r²SCAN+rVV10 shifted to the HSE06 gap gives W3MoTe2Se6 (P-6m2) a refractive index at 589 nm (across c) of 4.50 and a refractive index at 589 nm (along c) of 3.51.
Boltzmann equation in PET-MAD, on a structure that the potential relaxed and DFT didn't predicts that AlGaN2 (P3m1, #156) (temperature: 300) has a mean lattice thermal conductivity at 300 K by the Boltzmann equation in a learned potential of 123.30 W/(m K), a lattice thermal conductivity in its best direction at 300 K by the Boltzmann equation in a learned potential of 148.56 W/(m K), a lattice thermal conductivity in its worst direction at 300 K by the Boltzmann equation in a learned potential of 72.76 W/(m K), a ratio of the best direction's lattice thermal conductivity to the worst's at 300 K by the Boltzmann equation in a learned potential of 2.04, a mean lattice thermal conductivity with one isotope of each element at 300 K by the Boltzmann equation in a learned potential of 134.33 W/(m K) and a mean width of the phonons, as a share of their frequency, at 300 K by the Boltzmann equation in a learned potential of 0.23 %.
r2SCAN meta-GGA predicts that CrRaS3 (P63/mmc, #194) has a resistivity times mean free path along worst axis of 64.1 ×10⁻¹⁶ Ω m².
r2SCAN meta-GGA predicts that CdTeF6 (R-3, #148) has a distance to the next valence band of 2.61 eV.
r2SCAN meta-GGA gives Al6Pd5Ir (Immm, #71) a states at the Fermi level per eV per atom of its element (Ir 5d) of 0.71, a states at the Fermi level per eV per atom of its element (Pd 4d) of 0.23 and a states at the Fermi level per eV per atom of its element (Al 3p) of 0.28.
PBE0 predicts that AsI3 (R-3, #148) has a formation energy of -0.22 eV/atom. As measured, it has a formation enthalpy of -13.6 kcal/mol (298 K).
r2SCAN meta-GGA predicts that TiCu4Se4 (I-42m, #121) has a largest shear thickness coupling k2 of 0.6 %, a largest clamped film e31f of 0.14 C/m² and a largest harvesting figure of 0.21 GPa.
r²SCAN+rVV10 predicts that the Rb2ZnCl4(001) [Pnma]/SrMg2N2(10-11) [P-3m1] interface has a work of separation of 0.31 J/m², a shortest distance across of 2.68 Å and an interface dipole of -0.67 eV.
r2SCAN meta-GGA gives AgCu4Sr (F-43m, #216) a reflectance (450 nm) of 58 %, a reflectance (550 nm) of 58 %, a reflectance (633 nm) of 58 % and a reflectance (650 nm) of 61 %.
r2SCAN meta-GGA predicts that Rb2Hg2TeO6 (C2/m) has a mean Bader basin volume (Rb) of 24.5 Å³, a mean Bader basin volume (Hg) of 19.7 Å³, a mean Bader basin volume (Te) of 8.9 Å³ and a mean Bader basin volume (O) of 14.7 Å³.
r2SCAN meta-GGA predicts that orthorhombic TiGd2O5 (001) (outermost layer O, subsurface Gd) has an outer atoms move out from slab middle (O) of -0.10 Å.
DFT (PBEsol) gives a S atom occupying an O lattice site (site 2 of 8) in VTi2HfO8 (Cm, #8) (1 in 32) a substitution energy of 4.30 eV.